Simulation summary

TaNbC2 [P4/mmm] by PBEsol + SOC -> superconducting gap 1.5 meV, gap spread 26 %, London penetration depth 34 nm, coherence length 69 nm, Sommerfeld coefficient with phonon enhancement 5.6 mJ/(K² mol of formula units), states of both spins at Fermi level 0.33 per eV per atom
Pt7Sb [Fm-3m] by r2SCAN -> superconducting gap 0.27 meV, gap spread 79 %, London penetration depth 68 nm, coherence length 120 nm, Sommerfeld coefficient with phonon enhancement 42 mJ/(K² mol of formula units), states of both spins at Fermi level 1.31 per eV per atom
Zr8RhPd3 [P4/mmm] by r2SCAN -> superconducting gap 0.14 meV, gap spread 80 %, London penetration depth 60 nm, coherence length 430 nm, Sommerfeld coefficient with phonon enhancement 29 mJ/(K² mol of formula units), states of both spins at Fermi level 0.68 per eV per atom
YTiNi [P4/nmm] by r2SCAN -> superconducting gap 0.15 meV, gap spread 54 %, London penetration depth 72 nm, coherence length 270 nm, Sommerfeld coefficient with phonon enhancement 11 mJ/(K² mol of formula units), states of both spins at Fermi level 1.03 per eV per atom
NbO-type WN by r2SCAN -> superconducting gap 0.37 meV, gap spread 76 %, London penetration depth 45 nm, coherence length 260 nm, Sommerfeld coefficient with phonon enhancement 1.9 mJ/(K² mol of formula units), states of both spins at Fermi level 0.26 per eV per atom
LaPtSi2 [Cmcm] by PBEsol + SOC -> superconducting gap 0.024 meV, London penetration depth 55 nm, coherence length 3800 nm, Sommerfeld coefficient with phonon enhancement 4.6 mJ/(K² mol of formula units), states of both spins at Fermi level 0.36 per eV per atom, plasma energy 4.2 eV
Ca5YZn6 [Cmmm] by r2SCAN -> superconducting gap 0.067 meV, London penetration depth 50 nm, coherence length 1300 nm, Sommerfeld coefficient with phonon enhancement 25 mJ/(K² mol of formula units), states of both spins at Fermi level 0.60 per eV per atom, plasma energy 4.8 eV
Hf4C3N [Pm-3m] by PBEsol + SOC -> superconducting gap 0.015 meV, London penetration depth 46 nm, coherence length 8100 nm, Sommerfeld coefficient with phonon enhancement 4.6 mJ/(K² mol of formula units), states of both spins at Fermi level 0.18 per eV per atom, plasma energy 5.0 eV
Y2Pt2In [P4/mbm] by PBEsol + SOC -> superconducting gap 0.28 meV, gap spread 41 %, London penetration depth 66 nm, coherence length 190 nm, Sommerfeld coefficient with phonon enhancement 14 mJ/(K² mol of formula units), states of both spins at Fermi level 0.74 per eV per atom
A15 Mo3Sn by r2SCAN -> superconducting gap 0.19 meV, gap spread 39 %, London penetration depth 45 nm, coherence length 420 nm, Sommerfeld coefficient with phonon enhancement 7.8 mJ/(K² mol of formula units), states of both spins at Fermi level 0.56 per eV per atom
NiPo [P6_3/mmc] by PBEsol + SOC -> superconducting gap 0.052 meV, London penetration depth 49 nm, coherence length 1400 nm, Sommerfeld coefficient with phonon enhancement 4.9 mJ/(K² mol of formula units), states of both spins at Fermi level 0.73 per eV per atom, plasma energy 4.8 eV
maslovite (BiPtTe) by PBEsol + SOC -> superconducting gap 0.20 meV, gap spread 65 %, London penetration depth 68 nm, coherence length 340 nm, Sommerfeld coefficient with phonon enhancement 5.7 mJ/(K² mol of formula units), states of both spins at Fermi level 0.51 per eV per atom